- InAlO<sub>3</sub> (indium aluminum oxide) (space group R3c): MACE-MPA-0+D3(BJ) (machine-learned potential) conventional cell volume (hexagonal axes) 309.7 Å³, number of formula units Z 6
- copper indium oxide (space group P4mm): DFT (PBEsol) (remark: doubtful) volume of the conventional unit cell 47.06 Å³, number of formula units Z 1
- LaAl<sub>4</sub>Si<sub>3</sub> (lanthanum aluminum silicide) (space group Cmcm): DFT (PBEsol) cell volume V 1215 Å³, number of formula units Z 8, volume per atom 18.98 Å³
- Ca<sub>2</sub>YN<sub>2</sub> (calcium yttrium nitride) (space group Pmmn): r2SCAN meta-GGA volume of the conventional unit cell 198.8 Å³, number of formula units Z 2